Computed values

r2SCAN meta-GGA gives Ba2 Cu2 S5 Th1 in C2/m (elements: metals) an energy cost of the most favourable interchange of two atoms of different species of 1.59 eV.
r2SCAN meta-GGA gives Al2 Ca1 Ge2 in P3̄m1 an energy cost of the most favourable interchange of two atoms of different species of 2.30 eV.
r2SCAN meta-GGA gives B2 ScAl an energy cost of the most favourable interchange of two atoms of different species of 1.53 eV.